Computed values

compound  case  theory  net spin magnetisation per cell [Bohr magnetons]  maximum site-projected spin moment [Bohr magnetons]
CrOCl (chromium(III) oxychloride)  Vac_O^0 in a sheet, 24-atom supercell  vdW-DF-C09  24  2.811